When C₁₃H₁₆Ru (P1̄, #2) is calculated with r2SCAN+rVV10, the C11 is 28.2 GPa, the C12 is 8.8 GPa, the C13 is 5.4 GPa, the C22 is 22.5 GPa, the C23 is 7.6 GPa and the C33 is 25.7 GPa.

When HfZrZnN (Cmcm) is calculated with r²SCAN, the C11 is 300 GPa, the C12 is 89.8 GPa, the C13 is 83.1 GPa, the C22 is 264 GPa, the C23 is 65.3 GPa and the C33 is 360 GPa.

When Co₂Pd₃ (R3̄m, #166) is calculated with r²SCAN, the C11 is 285 GPa, the C12 is 130 GPa, the C13 is 111 GPa, the C33 is 307 GPa, the C44 is 58.6 GPa and the C14 is -25.0 GPa.

When La3MgAg4 (P4/mmm) is calculated with r²SCAN, the C11 is 74.4 GPa, the C12 is 33.4 GPa, the C13 is 52.5 GPa, the C33 is 66.8 GPa, the C44 is 11.7 GPa and the C66 is 10.4 GPa.